DFT results

crystal  symmetry  theory  volume [Å³ per atom]
Zr2IrRu3  #166  PET-OMAD-S (machine-learned potential)  16.1
ZrGeF6  P2/c  r²SCAN+rVV10  13.0